A neutral O vacancy in CaFeO2 (space group P-421m) (O-rich) was studied in r²SCAN+U, where its ΔM_tot equals 0.0 μ_B.